Computed values

compound & space group & method & result \\
\hline
monoclinic SnAu$_2$CdSe$_3$S & Cm & r²SCAN+rVV10 & cell volume (16 atoms) 414.2 Å³ \\
beta-AlNi & - & PBEsol & cell volume (2 atoms) 23.48 Å³; volume per atom 11.74 Å³ \\